{"compound": "GdNi0.75Fe0.25O3", "space_group": "Pnma", "system": "configurationally random alloy", "method": "r2SCAN+U", "average nickel–oxygen nearest-neighbour (NN) separation [Å]": 1.98, "average iron–oxygen nearest-neighbour (NN) separation [Å]": 1.96}
{"compound": "(Co0.75Pd0.25)2MnAl", "space_group": "Fm-3m", "system": "configurationally random alloy", "method": "r2SCAN", "average cobalt–manganese nearest-neighbour (NN) separation [Å]": 2.49, "average cobalt–aluminum nearest-neighbour (NN) separation [Å]": 2.50, "average palladium–manganese nearest-neighbour (NN) separation [Å]": 2.59, "average palladium–aluminum nearest-neighbour (NN) separation [Å]": 2.57}
{"compound": "Ni1.5Co1.5V2O8", "space_group": "Cmce", "system": "configurationally random alloy", "method": "r2SCAN+U", "average nickel–oxygen nearest-neighbour (NN) separation [Å]": 2.06, "average cobalt–oxygen nearest-neighbour (NN) separation [Å]": 2.09}
{"compound": "CuAl0.233Sc0.767O2", "space_group": "R-3m", "system": "configurationally random alloy", "method": "r2SCAN", "average aluminum–oxygen nearest-neighbour (NN) separation [Å]": 1.94, "average scandium–oxygen nearest-neighbour (NN) separation [Å]": 2.11}
{"compound": "Sr2V0.25Ti0.75O4", "space_group": "I4/mmm", "system": "configurationally random alloy", "method": "r2SCAN+U", "average vanadium–oxygen nearest-neighbour (NN) separation [Å]": 1.93, "average titanium–oxygen nearest-neighbour (NN) separation [Å]": 1.96}
{"compound": "Mo0.25Sn0.75Ni3", "space_group": "Pmmn", "system": "configurationally random alloy", "method": "r2SCAN", "average molybdenum–nickel nearest-neighbour (NN) separation [Å]": 2.55, "average tin–nickel nearest-neighbour (NN) separation [Å]": 2.62}
{"compound": "CuAl0.5Sc0.5O2", "space_group": "R-3m", "system": "configurationally random alloy", "method": "r2SCAN", "average aluminum–oxygen nearest-neighbour (NN) separation [Å]": 1.93, "average scandium–oxygen nearest-neighbour (NN) separation [Å]": 2.10}
{"compound": "LaV0.75Rh0.25O3", "space_group": "P2_1/c", "system": "configurationally random alloy", "method": "r2SCAN+U", "average vanadium–oxygen nearest-neighbour (NN) separation [Å]": 2.01, "average rhodium–oxygen nearest-neighbour (NN) separation [Å]": 2.05}
{"compound": "CaIr0.75Pt0.25O3", "space_group": "Cmcm", "system": "configurationally random alloy", "method": "r2SCAN", "average iridium–oxygen nearest-neighbour (NN) separation [Å]": 2.02, "average platinum–oxygen nearest-neighbour (NN) separation [Å]": 2.03}
{"compound": "Ba0.5Ca0.5Al4", "space_group": "I4/mmm", "system": "configurationally random alloy", "method": "r2SCAN", "average barium–aluminum nearest-neighbour (NN) separation [Å]": 3.52, "average calcium–aluminum nearest-neighbour (NN) separation [Å]": 3.48}
{"compound": "ZrSe2.667S0.333", "space_group": "P2_1/m", "system": "configurationally random alloy", "method": "r2SCAN+rVV10", "average zirconium–selenium nearest-neighbour (NN) separation [Å]": 2.80, "average zirconium–sulfur nearest-neighbour (NN) separation [Å]": 2.74, "mean separation between nearest-neighbor selenium atoms [Å]": 2.35, "average selenium–sulfur nearest-neighbour (NN) separation [Å]": 2.22, "mean separation between nearest-neighbor sulfur atoms [Å]": 2.08}
{"compound": "(La0.25Gd0.75)2O3", "space_group": "Ia-3", "system": "configurationally random alloy", "method": "r2SCAN", "average lanthanum–oxygen nearest-neighbour (NN) separation [Å]": 2.42, "average gadolinium–oxygen nearest-neighbour (NN) separation [Å]": 2.33}
{"compound": "Y0.762Mg0.238NiSb", "space_group": "F-43m", "system": "configurationally random alloy", "method": "r2SCAN", "average yttrium–nickel nearest-neighbour (NN) separation [Å]": 2.74, "average magnesium–nickel nearest-neighbour (NN) separation [Å]": 2.67}
{"compound": "Sc0.5Mg0.5B2", "space_group": "P6/mmm", "system": "random alloy", "method": "r2SCAN", "average scandium–boron nearest-neighbour (NN) separation [Å]": 2.51, "average magnesium–boron nearest-neighbour (NN) separation [Å]": 2.52}
{"compound": "Ru0.25Ni0.75Si", "space_group": "P213", "system": "random alloy", "method": "r2SCAN", "mean separation between nearest-neighbor ruthenium atoms [Å]": 2.88, "average ruthenium–nickel nearest-neighbour (NN) separation [Å]": 2.81, "average ruthenium–silicon nearest-neighbour (NN) separation [Å]": 2.45, "mean separation between nearest-neighbor nickel atoms [Å]": 2.76, "average nickel–silicon nearest-neighbour (NN) separation [Å]": 2.41}
{"compound": "CuAlS0.5Se1.5", "space_group": "I-42d", "system": "random alloy", "method": "r2SCAN", "average copper–sulfur nearest-neighbour (NN) separation [Å]": 2.30, "average copper–selenium nearest-neighbour (NN) separation [Å]": 2.43, "average aluminum–sulfur nearest-neighbour (NN) separation [Å]": 2.29, "average aluminum–selenium nearest-neighbour (NN) separation [Å]": 2.40}
{"compound": "TaNb (Nb fraction 0.75)", "space_group": "Im-3m", "system": "configurationally random alloy", "method": "r2SCAN", "mean separation between nearest-neighbor tantalum atoms [Å]": 2.88, "average tantalum–niobium nearest-neighbour (NN) separation [Å]": 2.87, "mean separation between nearest-neighbor niobium atoms [Å]": 2.86}
{"compound": "Fe0.25Y0.75Pd3", "space_group": "Pm-3m", "system": "configurationally random alloy", "method": "r2SCAN", "average iron–palladium nearest-neighbour (NN) separation [Å]": 2.79, "average yttrium–palladium nearest-neighbour (NN) separation [Å]": 2.88}